BaHfN2 (P4/nmm) / a model fitted to full electron-phonon transport (PBEsol, on bands fitted to HSE06's) / n-type PF_max (averaged over directions, model fitted to full electron-phonon matrix elements) 6.4 μW/(cm K²)